Simulation summary

Within r²SCAN+rVV10, tetragonal Hf3Se2 (space group I4/mmm) is found to have an unscreened free-electron (Drude) plasma energy of 3.62 eV, a minimum unscreened plasma energy over polarizations of 1.40 eV, a position of the lowest plasmon resonance of 20.01 eV, a solar absorptance of an opaque sample of 59 %, a T_lum (film thickness 10 nm) of 45 % and a width of the energy range where the principal components of Re ε differ in sign of 0.09 eV.
Within r²SCAN+rVV10, orthorhombic Ta4AgPd5 (space group Cmmm) is found to have a DOS within ~0.2 eV of E_F of 0.583 states/eV per atom.
Within r2SCAN, cubic TaFeCoSn (space group F-43m) is found to have a DOS at E_F with SOC of 0.24 per eV per atom.
Within r2SCAN, orthorhombic Sc2TaCo3 (space group Cmmm) is found to have a 44 component of the elastic stiffness tensor in Voigt notation of 79.7 GPa, a 55 component of the elastic stiffness tensor in Voigt notation of 77.2 GPa and a 66 component of the elastic stiffness tensor in Voigt notation of 85.6 GPa.